DFT results

| Formula | Symmetry | Functional | Splitting between the top valence band and the next same-spin band [eV] |
|---|---|---|---|
| monoclinic MoMg2Li3O6 | C2/m | r2SCAN+U | 1.55 |
| rhombohedral TaURb2S6 | R-3m | r2SCAN+rVV10 | 0.11 |
| triclinic EuH4P2O8 | P1 | r2SCAN+rVV10 | 0.00 |
| monoclinic Cu3As4O6F6 | Cm | DFT-r2SCAN | 0.28 |
| hexagonal GaMnGd3S7 | P6_3 | DFT-r2SCAN | 0.00 |
| orthorhombic UAgCsTe3 | Cmcm | r2SCAN+rVV10 | 0.00 |
| monoclinic RbFeBP2O9H | P2_1/c | r2SCAN+U | 0.01 |
| monoclinic AgVO5As | C2/c | r2SCAN+U | 0.00 |
| scheelite-type RuCsO4 | I4_1/a | DFT-r2SCAN | 0.00 |
| trigonal PuAgKBr6 | P-31c | r2SCAN+rVV10 | 0.01 |
| monoclinic Fe2HgBr8 | C2/m | r2SCAN+U+rVV10 | 0.01 |
| KAgFe2Cl8 | P-3m1 | r2SCAN+U+rVV10 | 0.11 |